Calculated properties

Compound; Symmetry; Theory; Remark; Result
Cs3SbCl2F6; C2/m; hybrid DFT (HSE06); -; computed energy band gap 4.34 eV
Ni1 Sn4; No. 70; DFT (r2SCAN); -; Fermi-level density of states 0.43 per eV per atom
Au2 Mo1 Ti2; No. 65; DFT (r2SCAN); -; "EFG tensor eigenvalue Vzz for Ti 2.29 ×10²¹ V/m²; electric field gradient asymmetry η at the titanium nucleus 0.04; size of the Ti NMR quadrupolar coupling CQ 13.7 MHz; highest zero-field quadrupole resonance frequency of the Ti nuclei 2.93 MHz; EFG tensor eigenvalue Vzz for Mo 8.58 ×10²¹ V/m²; electric field gradient asymmetry η at the molybdenum nucleus 0.32"
single-layer WSi2N4 in contact with Ti2CCl2; -; r2SCAN+rVV10 with HSE06 band edges; this method failed a lab check: a barrier's change between two contacts, against spectra; "electron barrier height 1.997 eV; hole barrier height 0.698 eV"